intermetallic NiPd3Zn (space group C2/m) by DFT (r2SCAN) -> plasma energy 4.99 eV, Fermi velocity vF (rms) 5.00 ×10⁵ m/s, ρ·λ 11.8 ×10⁻¹⁶ Ω m², lowest free-carrier plasma energy 4.49 eV, Drude plasma energy (maximum over directions) 5.67 eV, ρλ product along the best axis 8.55 ×10⁻¹⁶ Ω m²
intermetallic Rh14CuZn (space group P4/mmm) by DFT (r2SCAN) -> plasma energy 4.89 eV, Fermi velocity vF (rms) 2.94 ×10⁵ m/s, ρ·λ 7.10 ×10⁻¹⁶ Ω m², lowest free-carrier plasma energy 3.88 eV, Drude plasma energy (maximum over directions) 5.32 eV, ρλ product along the best axis 6.16 ×10⁻¹⁶ Ω m²